Simulation summary

PBEsol+DMFT predicts that Ag1 Co1 In1 Sb1 (space group No. 31) (constrained to the CoNiInSb lattice) has an electronic specific heat coefficient of 5.396 mJ/(mol K²). r²SCAN gives Hf1 Mo2 Ta6 (space group No. 12) a ΔE_hull of 27 meV atom⁻¹, an E_coh of 7.35 eV/atom, a D(EF) of 0.94 per eV per atom, a bare linear specific-heat coefficient γb of 19.98 mJ/(mol K²), a theoretical density of 15.05 g/cm^3 and a SOC-corrected formation energy of -0.089 eV/atom. r²SCAN gives Ge1 In1 V6 (space group No. 200) a ΔE_hull of 67 meV atom⁻¹, an E_coh of 4.44 eV/atom, a D(EF) of 0.88 per eV per atom, a bare linear specific-heat coefficient γb of 16.64 mJ/(mol K²) and a theoretical density of 6.89 g/cm^3. r²SCAN gives Al1 La2 Pd2 (space group No. 71) a ΔE_hull of 21 meV atom⁻¹, an E_coh of 4.75 eV/atom, a D(EF) of 0.70 per eV per atom, a bare linear specific-heat coefficient γb of 8.25 mJ/(mol K²) and a theoretical density of 7.39 g/cm^3. PBEsol+DMFT gives Cd1 Ir3 V2 (space group No. 123) an electronic specific heat coefficient of 17.478 mJ/(mol K²). r²SCAN gives Ir1 Ni8 (space group No. 139) a S_vib(50 K) of 12.6 J/(mol K), a S_vib(100 K) of 64.8 J/(mol K), a S_vib(200 K) of 173.7 J/(mol K), a S_vib(298 K) of 252.9 J/(mol K), a S_vib(600 K) of 403.2 J/(mol K) and a S_vib(1000 K) of 516.6 J/(mol K). r²SCAN predicts that TiNi12Sn3 (space group P4/mmm) has a ΔE_hull of 4 meV atom⁻¹, an E_coh of 4.61 eV/atom, a D(EF) of 0.45 per eV per atom, a bare linear specific-heat coefficient γb of 16.8 mJ/(mol K²), a theoretical density of 9.39 g/cm^3 and a SOC-corrected formation energy of -0.212 eV/atom. r²SCAN predicts that Pd2 Rh1 V2 (space group No. 139) has a ΔE_hull of 24 meV atom⁻¹, an E_coh of 4.94 eV/atom, a D(EF) of 0.56 per eV per atom, a bare linear specific-heat coefficient γb of 6.60 mJ/(mol K²) and a theoretical density of 9.89 g/cm^3. PBEsol+DMFT gives Ga1 S4 V1 (space group No. 30) an electronic specific heat coefficient of 2.220 mJ/(mol K²). PBEsol+DMFT gives Al1 Cu1 Mg1 Ni1 (space group No. 216) an electronic specific heat coefficient of 3.596 mJ/(mol K²). r²SCAN gives As1 Pd1 Sb1 (space group No. 198) a ΔE_hull of 11 meV atom⁻¹, an E_coh of 3.51 eV/atom, a D(EF) of 0.25 per eV per atom, a bare linear specific-heat coefficient γb of 1.74 mJ/(mol K²), a theoretical density of 8.13 g/cm^3 and a SOC-corrected formation energy of -0.332 eV/atom. PBEsol+DMFT gives Sc1 Ti2 Zn6 (space group No. 191) an electronic specific heat coefficient of 25.731 mJ/(mol K²).